Computed values

Compound, Symmetry, Theory, Result
MgZr2Pd2Zn2, C2/m, DFT-r2SCAN, energy above hull 54 meV/atom; cohesive energy 3.97 eV/atom; states at Fermi level 0.57 per eV per atom; unenhanced Sommerfeld coefficient 9.38 mJ/(mol K²); density 7.51 g/cm³
Pd₃CoLa₄, Pmm2, DFT-r2SCAN, energy above hull 54 meV/atom; cohesive energy 4.69 eV/atom; states at Fermi level 0.68 per eV per atom; unenhanced Sommerfeld coefficient 12.88 mJ/(mol K²); density 7.78 g/cm³
Ga₄Pd₃Ca₂, Fmmm, DFT-r2SCAN, energy above hull 117 meV/atom; cohesive energy 3.72 eV/atom; states at Fermi level 0.41 per eV per atom; unenhanced Sommerfeld coefficient 8.73 mJ/(mol K²); density 6.61 g/cm³
In₃CuZr₅, P-62m, DFT-r2SCAN, energy above hull 36 meV/atom; cohesive energy 4.73 eV/atom; states at Fermi level 0.82 per eV per atom; unenhanced Sommerfeld coefficient 17.37 mJ/(mol K²); density 7.43 g/cm³
MgPtGa6, C2/m, DFT-r2SCAN, energy above hull 119 meV/atom; cohesive energy 3.25 eV/atom; states at Fermi level 0.32 per eV per atom; unenhanced Sommerfeld coefficient 6.00 mJ/(mol K²); density 7.19 g/cm³; formation energy with spin-orbit coupling -0.193 eV/atom
ThP₂, Pnma, DFT-r2SCAN, energy above hull 29 meV/atom; cohesive energy 5.48 eV/atom; states at Fermi level 0.11 per eV per atom; unenhanced Sommerfeld coefficient 0.75 mJ/(mol K²); density 7.39 g/cm³; formation energy with spin-orbit coupling -1.239 eV/atom
Zn₅Au₃Ti, P6₃/mcm, DFT-r2SCAN, energy above hull 20 meV/atom; cohesive energy 2.73 eV/atom; states at Fermi level 0.28 per eV per atom; unenhanced Sommerfeld coefficient 5.85 mJ/(mol K²); density 11.45 g/cm³; formation energy with spin-orbit coupling -0.263 eV/atom
Al₂AgLaSi, Imm2, DFT-r2SCAN, energy above hull 29 meV/atom; cohesive energy 4.19 eV/atom; states at Fermi level 0.27 per eV per atom; unenhanced Sommerfeld coefficient 3.25 mJ/(mol K²); density 5.41 g/cm³
Ni₃Mn, P6₃/mmc, DFT-r2SCAN, energy above hull 32 meV/atom; cohesive energy 4.47 eV/atom; states at Fermi level 0.65 per eV per atom; unenhanced Sommerfeld coefficient 6.08 mJ/(mol K²); density 8.54 g/cm³
PtNiMnNb, Pmmm, DFT-r2SCAN, energy above hull 95 meV/atom; cohesive energy 5.41 eV/atom; states at Fermi level 0.30 per eV per atom; unenhanced Sommerfeld coefficient 2.84 mJ/(mol K²); density 11.95 g/cm³; formation energy with spin-orbit coupling -0.410 eV/atom
MnLiH₃, Pmmn, DFT-r2SCAN, energy above hull 0.0 meV/atom; cohesive energy 2.59 eV/atom; states at Fermi level 0.15 per eV per atom; unenhanced Sommerfeld coefficient 1.80 mJ/(mol K²); density 3.04 g/cm³
Ca5GaGe2, I4/mcm, DFT-r2SCAN, energy above hull 57 meV/atom; cohesive energy 3.25 eV/atom; states at Fermi level 0.41 per eV per atom; unenhanced Sommerfeld coefficient 7.76 mJ/(mol K²); density 3.06 g/cm³